Calculated properties

rev-vdW-DF2 gives monoclinic BaLi2SiTe3Se (Cm) a formation enthalpy of -1.00 eV/atom.

r²SCAN with spin–orbit coupling gives cubic ZnCr2Se2S2 (F-43m) an orbital contribution to the Se magnetic moment with spins oriented along the a axis of 0.003 Bohr magnetons.